Calculated properties

Formula & Symmetry & System & Theory & Remark & Result \\
\hline
Sc5ZrZn4 (001) surface & P4/mmm & Zr termination above Sc and, on the other side, Sc termination above Zn, Sc and Zn & DFT (r2SCAN) & - & mean specific surface energy 1.53 J m-2; isotropic part of the mean tensile surface stress 1.2 N/m \\
Bi(0001) on a SiO2(0001) (quartz structure) substrate & - & - & r2SCAN+rVV10 & this method failed a lab check: a work of adhesion's change between two substrates & ideal work of separation (W_sep) 0.20 J m-2; W_adh (upper limit 2 × metal surface energy) 0.20 J m-2 \\
C14 Laves phase HoTc2 & - & - & DFT (r2SCAN) & - & imaginary dielectric function ε2 (interband only) at 3 eV 18; imaginary dielectric function ε2 (interband only) at 5 eV 8.1 \\
Cu4AlS4 & I-42m & - & DFT (r2SCAN) & - & zz component of the Al electric-field-gradient tensor in its principal axis system 0.12 ×10²¹ V/m²; asymmetry parameter η of the Al EFG tensor 0.00; Al quadrupolar coupling magnitude 0.442 MHz; highest nuclear quadrupole resonance frequency of aluminum 0.132 MHz; zz component of the S electric-field-gradient tensor in its principal axis system 4.22 ×10²¹ V/m²; asymmetry parameter η of the S EFG tensor 0.04 \\
Nb3Mo(PO4)6 & R3 & - & r2SCAN+U shifted to the HSE06 gap & - & refractive index extrapolated to infinite wavelength 1.90; ion-clamped dielectric constant 3.61; 589 nm refractive index 1.88; birefringence Δn at long wavelengths 0.014; refractive-index anisotropy at 589 nm 0.104; direct absorption edge (α = 1 μm⁻¹) 1.74 eV \\
CdSe(10-10) [P63mc]/OsSb2(101) [Pnnm] interface & - & - & r2SCAN+rVV10 & - & separation work 0.91 J m-2; smallest cross-interface atomic separation 2.67 Å; interface dipole Δ 0.26 eV \\
CoAg7 & I4/mmm & - & hybrid DFT (HSE06) & - & magnetic moment per atom 0.00 Bohr magnetons per atom \\
AlF3(10-14) [R-3c] on Si(110) [Fd-3m] & - & - & r2SCAN+rVV10 with HSE06 band edges & - & valence band offset (AlF3 relative to Si) -7.09 eV; conduction band offset (AlF3 relative to Si) 2.54 eV \\
Pb2CuO2F2 & I4/mmm & - & DFT (r2SCAN) & - & volume 14.6 Å³/atom \\
Ti3Co4Al & P4/mmm & - & DFT (r2SCAN) & - & μ_Co 1.21 μB \\
In2Al6As7P & P3m1 & - & DFT-PBEsol & - & volume 23.8 Å³/atom \\
Hf3Ge2 & P4/mbm & lithium incorporated on the hafnium sublattice (4-fold site), sublattice concentration 1/18 & MACE-MPA-0 (machine-learned potential) & - & substitution energy 1.20 eV \\
In2ZrI4Cl2 & C2/m & - & r2SCAN+rVV10 & - & In 5s orbital occupancy per atom 2.0; centre of gravity of the occupied In 5s states with respect to the top of the valence band -2.47 eV; In 5p orbital occupancy per atom 0.9; Zr 4d orbital occupancy per atom 2.6; I 5p orbital occupancy per atom 5.2; centre of gravity of the occupied I 5p states with respect to the top of the valence band -1.73 eV \\
potassium aluminate (KAlO2) & Pna21 & - & hybrid DFT (HSE06) & - & calculated electronic band gap 5.77 eV \\
Dy2CuGe4O12 & P-1 & - & r2SCAN and HSE06 & - & ion-clamped dielectric constant 3.23; ionic part of the relative permittivity 4.97; refraction index 1.80; linear birefringence 0.071; reflectance R (hν < Eg) 0.081; electronic contribution to the polarizability 25.5 Å³ per formula unit \\
Ba6SnNb4O18 & R-3m & titanium incorporated on the niobium sublattice, 6c position, (x, y, z) = (0, 0, 0.28) & hybrid DFT (HSE06) & - & transition level ε(+1/-1) measured from the VBM 0.97 eV; transition level ε(+1/-1) measured down from the CBM 3.80 eV \\
Pd8Pt2Ge & C2/m & - & DFT (r2SCAN) & - & imaginary dielectric function ε2 (interband only) at 0.5 eV 161; imaginary dielectric function ε2 (interband only) at 0.75 eV 91; imaginary dielectric function ε2 (interband only) at 1 eV 60; imaginary dielectric function ε2 (interband only) at 1.25 eV 42; imaginary dielectric function ε2 (interband only) at 1.5 eV 32; imaginary dielectric function ε2 (interband only) at 2 eV 19 \\
Cs2RbPtO2 & Pnnm & - & r2SCAN+rVV10 & - & Bader volume averaged over Cs sites 34.2 Å^3; Bader volume averaged over Rb sites 26.7 Å^3; Bader volume averaged over Pt sites 33.0 Å^3; Bader volume averaged over O sites 15.9 Å^3 \\
In3AlAs4 & P-43m & - & PET-OMat-S+D3(BJ) (machine-learned potential) & - & lattice thermal conductivity (κxx + κyy + κzz)/3 at 300 K 15.22 W/(m K); average lattice thermal conductivity of the isotopically pure crystal at 300 K 15.24 W/(m K) \\
cubic iron(III) fluoride & Pm-3m & - & GW (G0W0 from r2SCAN) & - & calculated minimum direct band gap 5.91 eV; calculated E_gap with SO coupling 5.89 eV; quasiparticle renormalization factor Z at the VBM 0.73; CBM quasiparticle weight Z 0.66 \\
Y3Ni2Sn7 & Cmmm & - & DFT (r2SCAN) & - & CIELAB lightness L* 80; a* 1; yellowness (b*) -1; C* (CIELAB color) 2 \\
KBe2AlF8 & R-3m & - & DFT (r2SCAN) & - & K 3p orbital occupancy per atom 6.0; centre of gravity of the occupied K 3p states with respect to the top of the valence band -9.70 eV; Al 3p orbital occupancy per atom 0.5; centre of gravity of the occupied Al 3p states with respect to the top of the valence band -4.40 eV; F 2p orbital occupancy per atom 5.7; centre of gravity of the occupied F 2p states with respect to the top of the valence band -2.19 eV \\
CaMgGa2 & P4/mmm & - & DFT (r2SCAN) & - & Bader volume averaged over Ca sites 14.8 Å^3; Bader volume averaged over Mg sites 6.6 Å^3; Bader volume averaged over Ga sites 31.4 Å^3 \\
Ni3Ge2 & Pmma & - & DFT (r2SCAN) & - & compression modulus 176 GPa \\
Cs2KYbF6 & Fm-3m & - & DFT (r2SCAN) & - & average Bader charge of Cs 0.92 e; average Bader charge of K 0.89 e; average Bader charge of Yb 2.29 e; average Bader charge of F -0.84 e \\
Cr(SO4)F & C2/c & (001) surface, ending in half a plane of Cr over O, from the bulk band edges & r2SCAN+U & - & surface ionisation energy 9.21 eV \\
GaSCl & Amm2 & under biaxial strain of +0.75% in the (001) plane & HSE06+D3 & - & calculated electronic band gap 3.83 eV \\
Sr2CaZn2Ge2 & R-3m & - & r2SCAN+rVV10 & - & number of electrons outside the atoms per formula unit 0.53 \\
Tl2Hg3S4 & C2/c & - & optB86b-vdW & - & unit-cell parameter a 11.628 Å; unit cell dimension b 6.754 Å; lattice parameter c 13.119 Å; interaxial angle β 115.03 degrees \\
C30H38N6O2 & P-1 & - & r2SCAN+rVV10 & - & E_hull 191 meV/atom; cohesive energy 4.74 eV per atom; density 1.27 g cm⁻³ \\
Rh6PtAl & C2/m & - & DFT (r2SCAN) & - & first-neighbor distance r(Rh–Al) 2.63 Å; nearest-neighbour spacing d(Rh–Rh) 2.64 Å; first-neighbor distance r(Rh–Pt) 2.70 Å \\
Nd3CuSiS7 & P63 & - & DFT (r2SCAN) & - & effective mass of electrons 0.84 m₀ \\